1. monoclinic PbRb₂GeBr₆ in Pc, monoclinic: r²SCAN unit cell volume 742.4 Å³, number of formula units Z 2
2. orthorhombic Nb₂TaC₃ in Immm, orthorhombic: PET-OMAD-S (machine-learned potential) unit cell volume 132.1 Å³, number of formula units Z 2
3. cubic GaMn₂Ti in Fm3̄m, cubic: GGA-PBEsol (remark: doubtful) volume of the conventional unit cell 201.1 Å³, number of atoms in the cell 16
4. Li4V3O7 in P1: r2SCAN+U cell volume (Z = 1) 119.8 Å³
5. hexagonal ScLa₇ in P6̄m2, hexagonal: r²SCAN unit cell volume 287.2 Å³, number of atoms in the cell 8
6. Y5HfN6 in C2/m: HSE12s unit cell volume (24 atoms) 331.7 Å³, volume per atom 13.82 Å³
7. rhombohedral La₂S₂Se in R3̄m, rhombohedral: optB88-vdW unit cell volume (hexagonal axes, 15 atoms) 462.9 Å³, volume per atom 30.86 Å³
8. rhombohedral vanadium(III) sulfide in R3̄c, rhombohedral: GGA-PBEsol unit-cell volume (hexagonal axes) 449.1 Å³, number of atoms in the cell 30, volume per atom 14.97 Å³
9. monoclinic Zr₃HfSn₄S₁₂ in Pm, monoclinic: GGA-PBEsol unit cell volume (20 atoms) 459.1 Å³, volume per atom 22.95 Å³
10. Fe13Ir3 in P4/mmm: r²SCAN cell volume V (Z = 1) 199.3 Å³, volume per atom 12.46 Å³
11. tetragonal ZnHgTe₂ in P4̄m2, tetragonal: Stillinger-Weber (force field) conventional cell volume 123.7 Å³, number of atoms in the cell 4
12. rhombohedral Ni₂TiSi₃ in R3m, rhombohedral: r²SCAN unit cell volume (hexagonal axes) 245.3 Å³, number of formula units Z 3, volume per atom 13.63 Å³